Calculated properties

r²SCAN gives langasite-type Ca₃Al₃NbSi₂O₁₄ a mean linear thermal expansion at 300 K of 8.0 ppm/K, a mean linear thermal expansion from 300 to 1000 K of 9.4 ppm/K, a fully quasi harmonic thermal expansion at 300 K of 8.3 ppm/K, a mean Gruneisen parameter at 300 K of 1.08, a thermal pressure at 300 K of 2.6 MPa/K and a zero point swelling of 0.76 % of volume.
r²SCAN predicts that hexagonal OsB₂ has a phonon energy below which half of the resistivity at 77 K lies of 16 meV.
rVV10 gives C₂H₈CdI₂N₄Te₂ (P2₁/c, #14) a formation energy of -0.26 eV per atom.
r²SCAN predicts that Cu₂AlS₃ (Imm2, #44) has an electron phonon coupling lambda of 0.25, a three lowest branches share of lambda of 36 %, a superconducting temperature of 0.00 K, a superconducting temperature anisotropic of 0.00 K, a Sommerfeld coefficient with phonon enhancement of 10 mJ/(K² mol of formula units) and a states of both spins at Fermi level of 0.58 per eV per atom.
r2SCAN+rVV10 gives C18H22CuN4O8 (P-1) an electron mass (at 10° from [1−10]) of 13 m_e.
MACE-MPA-0 (machine-learned potential) gives NbPtCu4 (F-43m) (-0.8% biaxial strain in the (110) plane) a lowest optical phonon at the zone centre (negative if imaginary) of 88.85 cm⁻¹.
r2SCAN with HSE06 band edges gives a lithium atom occupying a zinc lattice site in Mg₅ZnO₆ (C2/m, #12) (at the allowed chemical potentials that minimize its formation energy) (remark: further charges may be stable) a formation energy with Fermi level in mid gap of -0.81 eV.
r2SCAN + SOC predicts that electrons in CaYAgSe3 (P21/m) (remark: The undoped crystal's own electrons and holes change the coefficient by 10 μV/K or more up to 10¹⁸ per cm³ at 900 K, and the second set's often at heavier doping and lower temperature too. Those values hang on the gap, and on giving electrons and holes the same relaxation time. r2SCAN usually makes a gap too narrow. HSE06 gives these bands a gap of 1.52 eV) has a Seebeck coefficient at 300 K (doping 1e+18 per cm³) of -415 μV/K, a Seebeck coefficient at 300 K (doping 1e+19 per cm³) of -224 μV/K and a Seebeck coefficient at 300 K (doping 1e+20 per cm³) of -78 μV/K.